Calculations on monoclinic Y₆N₅ (yttrium nitride) (space group C2/m) with r²SCAN yield a shear modulus of 102 GPa, a Young's modulus of 246 GPa, a Poisson ratio of 0.20, a density of 5.61 g/cm³, a hydrostatic bulk modulus of 138 GPa and a universal anisotropy index of 0.01. With r²SCAN, we obtain for tetragonal La₂Mn₂O₃Se₂ (space group I4/mmm) a shear modulus of 44.7 GPa, a Young's modulus of 114 GPa, a Poisson ratio of 0.27, a density of 6.09 g/cm³, a hydrostatic bulk modulus of 77.3 GPa and a universal anisotropy index of 0.54. Calculations on rhombohedral Zr₃TiN₄ (zirconium titanium nitride) (space group R3̄m) with r²SCAN yield a shear modulus of 164 GPa, a Young's modulus of 408 GPa, a Poisson ratio of 0.24, a density of 6.86 g/cm³, a hydrostatic bulk modulus of 266 GPa and a universal anisotropy index of 0.26. With r²SCAN+rVV10, we obtain for tetragonal Cu₂MgSnTe₄ (copper magnesium tin telluride) (space group I4̄) a shear modulus of 19.8 GPa, a Young's modulus of 52.4 GPa, a Poisson ratio of 0.32, a density of 5.50 g/cm³, a hydrostatic bulk modulus of 49.8 GPa and a universal anisotropy index of 0.82.